MgZnSn2As4 in I-4 by r²SCAN+rVV10 => pressure coefficient of the highest-frequency mode 8.4 cm-1/GPa, Grüneisen constant of the highest-frequency vibration 1.62, lowest mode Grüneisen constant from 50 cm-1 upwards -2.1, B 60 GPa